{"compound": "CoNi2", "space_group": "C2/m, no. 12", "method": "r²SCAN", "mean Bader charge (Co) [e]": 0.15, "mean Bader charge (Ni) [e]": -0.08}
{"compound": "YCu2Si2", "space_group": "P4/nmm, no. 129", "method": "r²SCAN", "mean Bader charge (Y) [e]": 1.72, "mean Bader charge (Cu) [e]": -0.53, "mean Bader charge (Si) [e]": -0.33}
{"compound": "C18H16N14O2Zn", "space_group": "P-1", "method": "r2SCAN+rVV10", "mean Bader charge (Zn) [e]": 1.39, "mean Bader charge (C) [e]": 0.39, "mean Bader charge (O) [e]": -1.27, "mean Bader charge (N) [e]": -0.69, "mean Bader charge (H) [e]": 0.24}
{"compound": "C14H14MnN10", "space_group": "P-1", "method": "r2SCAN+rVV10", "mean Bader charge (Mn) [e]": 1.53, "mean Bader charge (C) [e]": 0.24, "mean Bader charge (N) [e]": -0.60, "mean Bader charge (H) [e]": 0.08}
{"compound": "Cs2TlBiBr6", "space_group": "P21/c, no. 14", "method": "r2SCAN+rVV10", "mean Bader charge (Cs) [e]": 0.86, "mean Bader charge (Tl) [e]": 0.68, "mean Bader charge (Bi) [e]": 1.51, "mean Bader charge (Br) [e]": -0.65}
{"compound": "C3H6N8O3", "space_group": "P21/c, no. 14", "method": "r2SCAN+rVV10", "mean Bader charge (C) [e]": 0.96, "mean Bader charge (H) [e]": 0.52, "mean Bader charge (O) [e]": -0.59, "mean Bader charge (N) [e]": -0.53}
{"compound": "CsK3Sb2O5", "space_group": "Cm, no. 8", "method": "r²SCAN", "mean Bader charge (Cs) [e]": 0.81, "mean Bader charge (K) [e]": 0.85, "mean Bader charge (Sb) [e]": 1.68, "mean Bader charge (O) [e]": -1.34}
{"compound": "RaGa2I8", "space_group": "C2/m, no. 12", "method": "r2SCAN+rVV10", "mean Bader charge (Ra) [e]": 1.59, "mean Bader charge (Ga) [e]": 1.06, "mean Bader charge (I) [e]": -0.46}
{"compound": "IrWSe4", "space_group": "Cm, no. 8", "method": "r2SCAN+rVV10", "mean Bader charge (Ir) [e]": 0.14, "mean Bader charge (W) [e]": 1.38, "mean Bader charge (Se) [e]": -0.38}
{"compound": "LiNb(PO4)2", "space_group": "C2/m, no. 12", "method": "r²SCAN", "mean Bader charge (Li) [e]": 0.93, "mean Bader charge (Nb) [e]": 3.03, "mean Bader charge (P) [e]": 3.91, "mean Bader charge (O) [e]": -1.47}
{"compound": "Lu2PoS2", "space_group": "Immm", "method": "r2SCAN+rVV10", "mean Bader charge (Lu) [e]": 1.92, "mean Bader charge (Po) [e]": -1.15, "mean Bader charge (S) [e]": -1.34}
{"compound": "PuGeF6", "space_group": "R-3m, no. 166", "method": "r2SCAN+U", "mean Bader charge (Pu) [e]": 2.75, "mean Bader charge (Ge) [e]": 1.68, "mean Bader charge (F) [e]": -0.74}
{"compound": "FeNi4Pt", "space_group": "C2/m, no. 12", "method": "r²SCAN", "mean Bader charge (Fe) [e]": 0.62, "mean Bader charge (Ni) [e]": 0.04, "mean Bader charge (Pt) [e]": -0.79}
{"compound": "SrCeP2", "space_group": "R-3m, no. 166", "method": "r2SCAN+rVV10", "mean Bader charge (Sr) [e]": 1.43, "mean Bader charge (Ce) [e]": 1.73, "mean Bader charge (P) [e]": -1.58}
{"compound": "Bi6MgO4(AsO4)4", "space_group": "P-1, no. 2", "method": "r²SCAN", "mean Bader charge (Bi) [e]": 2.03, "mean Bader charge (Mg) [e]": 1.79, "mean Bader charge (As) [e]": 2.80, "mean Bader charge (O) [e]": -1.26}
{"compound": "ScPd2Al2", "space_group": "C2/m, no. 12", "method": "r²SCAN", "mean Bader charge (Sc) [e]": 1.61, "mean Bader charge (Pd) [e]": -2.05, "mean Bader charge (Al) [e]": 1.25}
{"compound": "Hf3TiC2As2", "space_group": "P3m1, no. 156", "method": "r²SCAN", "mean Bader charge (Hf) [e]": 1.85, "mean Bader charge (Ti) [e]": 1.62, "mean Bader charge (C) [e]": -2.16, "mean Bader charge (As) [e]": -1.42}
{"compound": "PdCuAl2", "space_group": "P4/mmm, no. 123", "method": "r²SCAN", "mean Bader charge (Pd) [e]": -2.21, "mean Bader charge (Cu) [e]": -1.13, "mean Bader charge (Al) [e]": 1.67}
{"compound": "InV6Se8", "space_group": "P-1, no. 2", "method": "r²SCAN", "mean Bader charge (In) [e]": 0.69, "mean Bader charge (V) [e]": 1.30, "mean Bader charge (Se) [e]": -1.06}
{"compound": "Sm4Si2O7S3", "space_group": "I41/amd", "method": "r²SCAN", "mean Bader charge (Sm) [e]": 2.14, "mean Bader charge (Si) [e]": 3.31, "mean Bader charge (O) [e]": -1.61, "mean Bader charge (S) [e]": -1.32}
{"compound": "BaAuGe2", "space_group": "Cmcm, no. 63", "method": "r²SCAN", "mean Bader charge (Ba) [e]": 1.34, "mean Bader charge (Au) [e]": -0.78, "mean Bader charge (Ge) [e]": -0.28}
{"compound": "Hf3Zr3NiSn2", "space_group": "P-62m, no. 189", "method": "r²SCAN", "mean Bader charge (Hf) [e]": 0.88, "mean Bader charge (Zr) [e]": 1.04, "mean Bader charge (Ni) [e]": -2.28, "mean Bader charge (Sn) [e]": -1.75}
{"compound": "Hf3Bi", "space_group": "Cmcm, no. 63", "method": "r²SCAN", "mean Bader charge (Hf) [e]": 0.42, "mean Bader charge (Bi) [e]": -1.27}
{"compound": "MoMn2Co", "space_group": "Fm-3m, no. 225", "method": "r²SCAN", "mean Bader charge (Mo) [e]": 0.04, "mean Bader charge (Mn) [e]": 0.22, "mean Bader charge (Co) [e]": -0.49}